Simulation summary

With r2SCAN meta-GGA, we obtain for MgCu2SiS4 in Pmn2_1 a calculated density of 3.44 g/cm3, a decomposition energy (negative if stable) of 1 meV atom⁻¹ and a cohesive energy E_c of 4.09 eV/atom. In experiments on it, the density is 3.392 g/cm³ (orthorhombic, from X-ray cell).

With r2SCAN meta-GGA, we obtain for Ir2LaO6 in P-31m a calculated density of 8.38 g/cm3, a decomposition energy (negative if stable) of 56 meV atom⁻¹ and a cohesive energy E_c of 5.57 eV/atom.

Calculations on WV7Sr16O32 in P4/mmm with r2SCAN+U yield a calculated density of 5.40 g/cm3 and a decomposition energy (negative if stable) of -7 meV atom⁻¹.

Calculations on SO in P1 with r2SCAN+rVV10 yield a calculated density of 2.00 g/cm3, a decomposition energy (negative if stable) of 11 meV atom⁻¹ and a cohesive energy E_c of 3.75 eV/atom.

With r2SCAN meta-GGA, we obtain for Ti4LiN4 in I4/m a calculated density of 4.46 g/cm3, a decomposition energy (negative if stable) of 54 meV atom⁻¹, a cohesive energy E_c of 6.06 eV/atom and a DOS at the Fermi level of 0.35 per eV per atom.

Calculations on a-(Bi2O3)0.064(TeO2)0.936 with r2SCAN+rVV10 (remark: a learned potential made the glass) yield a mass density (ρ) of 5.992 g/cm3, an elastic modulus of 47.7 GPa, a mean coordination of the cations of 4.21, an average bond distance of 2.025 Å and a formation energy of -1.12 eV/atom.

Calculations on Al15GaZn8O32 in R-3m with r2SCANh yield a calculated density of 4.76 g/cm3 and a decomposition energy (negative if stable) of 1 meV atom⁻¹.

With r2SCAN meta-GGA, we obtain for Ga3Hf6Sc2C4Br in P-6m2 a calculated density of 9.53 g/cm3, a decomposition energy (negative if stable) of 69 meV atom⁻¹, a cohesive energy E_c of 6.33 eV/atom and a DOS at the Fermi level of 0.30 per eV per atom.

With r2SCAN+rVV10, we obtain for a-(HfO2)0.701(Al2O3)0.299 (remark: a learned potential made the glass) a mass density (ρ) of 7.00 g/cm3.

Calculations on Al6PdSc2 in P-3m1 with r2SCAN meta-GGA yield a calculated density of 3.763 g/cm3, an average nearest-neighbor distance of 2.613 Å, an a of 5.603 Å, a c-axis lattice parameter of 5.814 Å and a ⟨d⟩ from the Sc site to its 18 NNs of 3.250 Å.

Calculations on Ac3BC2N in Cmcm with r2SCAN meta-GGA yield a calculated density of 8.69 g/cm3, a decomposition energy (negative if stable) of 32 meV atom⁻¹, a cohesive energy E_c of 5.83 eV/atom and a DOS at the Fermi level of 0.29 per eV per atom.

With r2SCAN+rVV10, we obtain for Bi4Ba8O17 in Cm a calculated density of 7.13 g/cm3, a decomposition energy (negative if stable) of 11 meV atom⁻¹ and a cohesive energy E_c of 4.89 eV/atom.

Calculations on BaSm2MnHPO2F2 in R3m with r2SCAN meta-GGA yield a calculated density of 5.95 g/cm3 and a decomposition energy (negative if stable) of 90 meV atom⁻¹.

With r2SCAN meta-GGA, we obtain for Pt2NiFe in I4/mmm a calculated density of 15.5 g/cm3. In the lab, Pt2NiFe (ferronickelplatinum, P4/mmm) shows a density of 15.39 g/cm³ (calculated from X-ray cell).

With r2SCAN meta-GGA, we obtain for PbGe2O6 in P-31m a calculated density of 7.67 g/cm3, a decomposition energy (negative if stable) of 5 meV atom⁻¹ and a cohesive energy E_c of 4.61 eV/atom.

Calculations on AlCu3S4 in I-42m with r2SCAN meta-GGA yield a calculated density of 4.01 g/cm3, a decomposition energy (negative if stable) of 11 meV atom⁻¹, a cohesive energy E_c of 4.02 eV/atom and a DOS at the Fermi level of 0.80 per eV per atom.